Simulation summary

SrLaZnRuO6 (Pc) was studied in r2SCAN, where its valence-band separation Ev1 − Ev2 within the VBM spin channel equals 0.00 eV.
KCu2MnCl8 (P-1) was studied in r2SCAN+U+rVV10, where its valence-band separation Ev1 − Ev2 within the VBM spin channel equals 0.07 eV.
T′-La438 was studied in r2SCAN+U, where its valence-band separation Ev1 − Ev2 within the VBM spin channel equals 0.26 eV.
K2WF6 (P42/mnm) was studied in r2SCAN+U, where its valence-band separation Ev1 − Ev2 within the VBM spin channel equals 0.00 eV.
Sc4Np4O11 (Pm) was studied in r2SCAN, where its valence-band separation Ev1 − Ev2 within the VBM spin channel equals 0.37 eV.
MnPF (P-1) was studied in r2SCAN, where its valence-band separation Ev1 − Ev2 within the VBM spin channel equals 1.07 eV.
Within r2SCAN+U+rVV10, MgFeCl5 (C2/c) is found to have a valence-band separation Ev1 − Ev2 within the VBM spin channel of 0.00 eV.
Tl3Ca2USe6 (C2/m) was studied in r2SCAN+rVV10, where its valence-band separation Ev1 − Ev2 within the VBM spin channel equals 0.13 eV.
ZrVO4 (P2/c) was studied in r2SCAN+U, where its valence-band separation Ev1 − Ev2 within the VBM spin channel equals 0.13 eV.
Within r2SCAN+U+rVV10, Tl4Mn3Cl10 (I4/mmm) is found to have a valence-band separation Ev1 − Ev2 within the VBM spin channel of 0.00 eV.
Within r2SCAN, Ag3Cu2PuO6 (C2/m) is found to have a valence-band separation Ev1 − Ev2 within the VBM spin channel of 0.14 eV.
Within r2SCAN+rVV10, Tl3Sr2UTe6 (C2/m) is found to have a valence-band separation Ev1 − Ev2 within the VBM spin channel of 0.23 eV.
Eu(H2PO4)2 (P1) was studied in r2SCAN+rVV10, where its valence-band separation Ev1 − Ev2 within the VBM spin channel equals 0.00 eV.
LiPaMoO4 (C2/m) was studied in r2SCAN+U, where its valence-band separation Ev1 − Ev2 within the VBM spin channel equals 0.19 eV.
Zn2Ni11O13 (Immm) was studied in r2SCAN+U, where its valence-band separation Ev1 − Ev2 within the VBM spin channel equals 0.00 eV.
Ca3Mo2Si3O12 (Ia-3d) was studied in r2SCAN+U, where its valence-band separation Ev1 − Ev2 within the VBM spin channel equals 0.00 eV.
FrMnP (P4/nmm) was studied in r2SCAN+rVV10, where its valence-band separation Ev1 − Ev2 within the VBM spin channel equals 0.00 eV.
KSrCrF6 (P-31c) was studied in r2SCAN+U, where its valence-band separation Ev1 − Ev2 within the VBM spin channel equals 0.00 eV and its energy offset to the valence-band maximum of the other spin channel equals 2.30 eV.
AlWO4 (Cmmm) was studied in r2SCAN+U, where its valence-band separation Ev1 − Ev2 within the VBM spin channel equals 1.52 eV.
BaSr3Mn4O12 (P-6m2) was studied in r2SCAN+U, where its valence-band separation Ev1 − Ev2 within the VBM spin channel equals 0.18 eV.
Rb2TiCl4 (I4/mmm) was studied in r2SCAN+U+rVV10, where its valence-band separation Ev1 − Ev2 within the VBM spin channel equals 0.01 eV.
Na2Cr3Cl8 (C2/m) was studied in r2SCAN+U+rVV10, where its valence-band separation Ev1 − Ev2 within the VBM spin channel equals 0.00 eV.
AcGeMoO6 (P312) was studied in r2SCAN+U, where its valence-band separation Ev1 − Ev2 within the VBM spin channel equals 1.68 eV.
Within r2SCAN, La2OsO5 (I4/m) is found to have a valence-band separation Ev1 − Ev2 within the VBM spin channel of 0.77 eV.